Calculated properties

crystal  space group  functional  result
Sn5Si7  Cm  r2SCAN  volume of the unit cell 659.3 Å³; number of formula units Z 2
TiTaGe2Si2  F222  AM05  cell volume V (Z = 4) 355.5 Å³
layered perovskite Nd2Ti2O7  -  r2SCANh  conventional cell volume (44 atoms) 542.1 Å³
HgUO4  Cmmm  r2SCAN  volume of the unit cell (Z = 2) 186.2 Å³
Hg8Zn3RhSe12  P1  r2SCAN+rVV10  volume of the unit cell 639.1 Å³; number of atoms in the cell 24
CuNiO2  C2/m  r2SCAN+U  unit-cell volume (8 atoms) 77.04 Å³; volume per atom 9.630 Å³
Li2InGaTe4  I-4  PET-OMat-S (machine-learned potential)  cell volume V 519.7 Å³; number of formula units Z 2
Rb3Tl3PuBr8  R-3m  r2SCAN+rVV10  unit cell volume (hexagonal axes) 1802 Å³; number of atoms in the cell 45
Sn2Te3  R-3m  HSE06+D3  unit-cell volume (hexagonal axes, 15 atoms) 441.3 Å³
Y3AlInN5  Imm2  SevenNet-0 (machine-learned potential)  cell volume 267.8 Å³; number of formula units Z 2
CuBeN  P21/c  PET-MAD-S 1.6 (machine-learned potential)  volume of the conventional unit cell (12 atoms) 119.4 Å³; volume per atom 9.947 Å³
Ti5CuSn3  P63/mcm  r2SCAN  cell volume V 321.1 Å³; number of atoms in the cell 18